{"compound": "Ba3(PSe4)(PO4)", "space_group": "P-1", "method": "r2SCAN meta-GGA", "isochoric specific heat at 298 K [J/(g K)]": 0.313}
{"compound": "Zr-Pd-Sn compound ZrPd12Sn3", "space_group": "P4/mmm", "method": "r2SCAN meta-GGA", "formation energy [eV per atom]": -0.59}
{"compound": "Y-Pd-Sn compound YPd12Sn3", "space_group": "P4/mmm", "method": "r2SCAN meta-GGA", "field gradient Vzz (Y) [×10²¹ V/m²]": 0.51, "field gradient's asymmetry (Y)": 0.00}
{"compound": "ZrMn4As2 (zirconium manganese arsenide)", "space_group": "P42/mnm", "method": "r2SCAN meta-GGA", "electrons per atom (filled shells, Zr 4d)": 3.3, "band centre from the Fermi level (filled shells, Zr 4d) [eV]": -2.63, "electrons per atom (filled shells, Mn 3d)": 5.8, "band centre from the Fermi level (filled shells, Mn 3d) [eV]": -2.84, "electrons per atom (filled shells, As 4s)": 1.6, "band centre from the Fermi level (filled shells, As 4s) [eV]": -12.83}
{"compound": "MgSn(PO4)2", "space_group": "C2/m", "system": "CB electrons", "method": "HSE06 + spin-orbit coupling", "highest power factor over relaxation time (300 K) [×10¹⁰ W/(m K² s)]": 3.1, "highest power factor over relaxation time (600 K) [×10¹⁰ W/(m K² s)]": 8.4, "highest power factor over relaxation time (900 K) [×10¹⁰ W/(m K² s)]": 15}
{"compound": "Sc2TaS5", "space_group": "P-3", "method": "r2SCAN+rVV10", "volume [Å³ per atom]": 20.6}
{"compound": "Ca-Cu-Bi compound CaCuBi2", "space_group": "P4/nmm", "method": "r2SCAN+rVV10", "calculated band gap with spin-orbit coupling [eV]": 0.00}
{"compound": "Rb2AlH2F3", "space_group": "Cmmm", "method": "r2SCAN meta-GGA", "mean Bader charge (Rb) [e]": 0.88, "mean Bader charge (Al) [e]": 2.54, "mean Bader charge (H) [e]": -0.78, "mean Bader charge (F) [e]": -0.92}
{"compound": "Ti2TaN3 (titanium tantalum nitride)", "space_group": "P63/mmc", "method": "r2SCAN meta-GGA", "ratio of the second-greatest to the greatest of the three principal plasma energies": 1, "share of sunlight that a flat surface absorbs [%]": 37, "transmittance of daylight through a film 10 nm thick [%]": 42, "plasmonic quality −ε1/ε2 at 633 nm": 0.99, "reflectance at 633 nm [%]": 70, "contrast of the reflectance between polarisations at 633 nm [points]": 13}
{"compound": "Zr-V compound ZrV2", "space_group": "I41/amd", "method": "r2SCAN meta-GGA", "root-mean-square Fermi velocity [10⁵ m/s]": 1.22, "plasma frequency along a [eV]": 1.10, "plasma frequency along b [eV]": 1.10, "plasma frequency along c [eV]": 1.77}
{"compound": "ZnMnTeO6", "space_group": "P-31c", "system": "at 300 K", "method": "r2SCAN+U", "median speed (heat carriers along the worst direction) [km/s]": 2.0, "median lifetime (heat carriers along the worst direction) [ps]": 8.6}
{"compound": "MnFeF4 (manganese iron fluoride)", "space_group": "P21/c", "method": "r2SCAN+U", "Neel temperature [K]": 60, "mean field temperature [K]": 80, "Curie Weiss temperature [K]": -75, "magnon bandwidth [meV]": 11, "fastest magnon speed [km/s]": 3.1, "slowest magnon speed [km/s]": 2.3}
{"compound": "CuPdAsSe2", "space_group": "Cmc21", "method": "r2SCAN meta-GGA", "bulk modulus [GPa]": 92}
{"compound": "BaPbAl4Se4Te4", "space_group": "C222", "method": "DFT (PBEsol)", "volume [Å³ per atom]": 30.0}
{"compound": "K3LiNp2O6 (potassium lithium neptunium oxide)", "space_group": "C2/m", "method": "r2SCAN meta-GGA", "hole mass (along a) [m_e]": 22}
{"compound": "SrCrF4 (strontium chromium fluoride)", "space_group": "I4/mcm", "method": "r2SCAN+U", "bulk modulus [GPa]": 72}
{"compound": "CsTlSeO3", "space_group": "P-3m1", "method": "r2SCAN meta-GGA", "electron mass (in the ab plane) [m_e]": 0.59, "electron mass (along c) [m_e]": 0.49}
{"compound": "Hf-Sc-Pt-Ag compound HfSc2Pt2Ag3", "space_group": "Amm2", "system": "at 10 GPa", "method": "r2SCAN meta-GGA", "longest distance from Hf to its first shell of neighbours [Å]": 2.677, "change in volume [%]": -6.985}
{"compound": "Ba2CaCdC4O12", "space_group": "Pm", "method": "r2SCAN meta-GGA", "static dielectric constant": 9.3}
{"compound": "Rh-Cu-Al compound RhCuAl2", "space_group": "Fm-3m", "system": "silicon incorporated on the aluminum sublattice, 1 in 16", "method": "HSE06 hybrid DFT", "density of states within about 0.4 eV of the Fermi level [states/eV per atom]": 0.298}
{"compound": "Cu2HgGeTeS3", "space_group": "Cm", "system": "(001) slab", "method": "r2SCAN meta-GGA", "remark": "may be polar", "surface energy [J/m²]": 0.64}
{"compound": "WO3 (tungsten oxide)", "space_group": "P6", "method": "HSE06 hybrid DFT", "calculated least direct gap [eV]": 3.96, "density [g/cm³]": 6.76, "energy above competing phases [meV/atom]": 12, "experiment": "WO3 (P21/c): smallest direct gap = 3.5 eV (direct optical gap, photoelectrochemical), density = 7.27 g/cm³ (X-ray density)"}
{"compound": "SrCuInS3 (strontium copper indium sulfide)", "space_group": "Cmcm", "method": "HSE06 hybrid DFT", "calculated least direct gap [eV]": 1.58, "calculated band gap with spin-orbit coupling [eV]": 1.58}
{"compound": "Ca2MnO3 (calcium manganese oxide)", "space_group": "Immm", "system": "+1.2% uniaxial strain along [010]", "method": "rigid-ion Morse (force field)", "volume [Å³ per atom]": 12.9}
{"compound": "Rb2AlH5 (rubidium aluminum hydride)", "space_group": "P4/mmm", "method": "HSE06 hybrid DFT", "calculated least direct gap [eV]": 3.69, "calculated band gap with spin-orbit coupling [eV]": 3.24}
{"compound": "Ta4Ge2C", "space_group": "Pbam", "method": "r2SCAN meta-GGA", "states at the Fermi level [per eV per atom]": 0.37}
{"compound": "AgBS2", "space_group": "C2/m", "method": "DFT (PBEsol)", "lowest optical phonon at the zone centre (negative if imaginary) [cm⁻¹]": 72.68}
{"compound": "W3O8 (tungsten oxide)", "space_group": "Cmmm", "method": "r2SCAN+U", "permittivity at 633 nm (ε1)": 2.3, "permittivity at 633 nm (ε2)": 1.3}
{"compound": "La-Ag-Au compound La3Ag9Au2", "space_group": "Immm", "method": "r2SCAN meta-GGA", "permittivity at 633 nm (ε1)": -8.8, "permittivity at 633 nm (ε2)": 13}
{"compound": "Mo3N4 (molybdenum nitride)", "space_group": "Pbcn", "method": "r2SCAN+rVV10", "formation energy [eV per atom]": -0.62}
{"compound": "Ga2SeS", "space_group": "P-3m1", "system": "at 600 K", "method": "r2SCAN+rVV10", "lattice thermal conductivity (a) [W/(m K)]": 12, "lattice thermal conductivity (b) [W/(m K)]": 12, "lattice thermal conductivity (c) [W/(m K)]": 0.89}
{"compound": "SnS2 (tin sulfide)", "space_group": "Ibam", "system": "Sn-119 Moessbauer spectrometry", "method": "r2SCAN+rVV10", "isomer shift against CaSnO3 or SnO2 (Sn) [mm/s]": 1.35, "quadrupole splitting (Sn) [mm/s]": 0.61, "field gradient Vzz (Sn) [×10²¹ V/m²]": -6.69, "field gradient's asymmetry (Sn)": 0.82}